First-principles data

ordered Zr₀.₅Ti₀.₅Te₂ (P2/m, no. 10), (100)-plane biaxial strain: +2.4%
functional: HSE06+D3(BJ)
lowest Γ-point phonon frequency excluding acoustic modes (imaginary reported as negative): 73.54 cm^-1

ordered MoGe₀.₅Sn₀.₅ (R-3m, no. 166)
functional: hybrid DFT (HSE06)
lowest Γ-point phonon frequency excluding acoustic modes (imaginary reported as negative): -61.98 cm^-1

MgCd₂Zn₂Te₅ (magnesium cadmium zinc telluride) (R3m, no. 160)
functional: DFT (r2SCAN)
lowest Γ-point phonon frequency excluding acoustic modes (imaginary reported as negative): 22.69 cm^-1

Sr-Pd-In compound SrPd₂In (P6₃/mmc, no. 194), -0.5% [11-20] uniaxial strain
functional: DFT (r2SCAN)
lowest Γ-point phonon frequency excluding acoustic modes (imaginary reported as negative): 36.96 cm^-1

Ba₃FeBi₂O₉ (barium iron bismuth oxide) (P-3m1, no. 164), under +2.25% shear between [11-20] and [1-100]
functional: DFT (PBEsol)
lowest Γ-point phonon frequency excluding acoustic modes (imaginary reported as negative): 36.46 cm^-1

Ga₄As₂BiP (I-4, no. 82), +1.6% (110) biaxial strain, out-of-plane dimension fixed
functional: PET-OMat-S (machine-learned potential)
lowest Γ-point phonon frequency excluding acoustic modes (imaginary reported as negative): 62.05 cm^-1

Hf-Pd-Ag compound HfPdAg (I4mm, no. 107)
functional: MACE-MPA-0 (machine-learned potential)
lowest Γ-point phonon frequency excluding acoustic modes (imaginary reported as negative): 116.7 cm^-1

Al₆AsP₂Sb₃ (C2/m, no. 12)
functional: PET-OMAD-S (machine-learned potential)
lowest Γ-point phonon frequency excluding acoustic modes (imaginary reported as negative): 69.35 cm^-1

La-Co-In compound LaCoIn₅ (P4/mmm, no. 123)
functional: DFT (r2SCAN)
lowest Γ-point phonon frequency excluding acoustic modes (imaginary reported as negative): 63.07 cm^-1

Pb₂Sb₂O₄BrCl (Amm2, no. 38), -0.8% [001] uniaxial strain
functional: DFT (PBEsol)
lowest Γ-point phonon frequency excluding acoustic modes (imaginary reported as negative): 59.84 cm^-1
average high-frequency dielectric constant: 6.239
direction-averaged n(0): 2.498

InAl₂PAs₂ (I-4m2, no. 119), external pressure of 3 GPa
functional: DFT (r2SCAN)
lowest Γ-point phonon frequency excluding acoustic modes (imaginary reported as negative): 66.03 cm^-1
orientation-averaged phonon thermal conductivity at 300 K: 22.01 W/(m·K)
phonon thermal conductivity perpendicular to the c-axis at 300 K: 25.69 W/(m·K)
average lattice thermal conductivity of the isotopically pure crystal at 300 K: 22.05 W/(m·K)

TiSi₃C₄ (R3m, no. 160)
functional: PET-OMAD-S (machine-learned potential)
lowest Γ-point phonon frequency excluding acoustic modes (imaginary reported as negative): 109.2 cm^-1

BaPdBiO₆ (barium palladium bismuth oxide) (P312, no. 149)
functional: MACE-MPA-0 (machine-learned potential)
lowest Γ-point phonon frequency excluding acoustic modes (imaginary reported as negative): 73.24 cm^-1

LuBiO3 (R-3), at 6 GPa
functional: DFT (r2SCAN)
lowest Γ-point phonon frequency excluding acoustic modes (imaginary reported as negative): 113.1 cm^-1
average high-frequency dielectric constant: 5.260
direction-averaged n(0): 2.293
signed birefringence (nε − nω): -0.031

Cr-Fe-Al compound Cr₂FeAl (Pmmm, no. 47), (001)-plane biaxial strain: -2.4%
functional: DFT (r2SCAN)
lowest Γ-point phonon frequency excluding acoustic modes (imaginary reported as negative): 145.4 cm^-1

CdZn7Se2Te6 (Pmm2), -0.8% biaxial strain in the (010) plane
functional: DFT (r2SCAN)
lowest Γ-point phonon frequency excluding acoustic modes (imaginary reported as negative): 31.89 cm^-1
average high-frequency dielectric constant: 7.547
direction-averaged n(0): 2.747